{"formula": "LiV2O3(PO4)", "sg": "P21", "xc": "r2SCAN+U", "dNN(P–O) [angstrom]": 1.52, "dNN(V–O) [angstrom]": 1.72, "dNN(Li–O) [angstrom]": 1.90}
{"formula": "K3BiF8", "sg": "C2/c", "xc": "r²SCAN", "dNN(Bi–F) [angstrom]": 2.11, "dNN(K–F) [angstrom]": 2.58}